Calculated properties

Compound; Symmetry; Theory; Remark; Result
Ca2CuSi; R3m; r²SCAN+rVV10; -; mass density 2.65 g/cm3
amorphous Ni57Zr35Si8; -; r2SCAN; a learned potential made the glass; ρ 7.64 g/cm3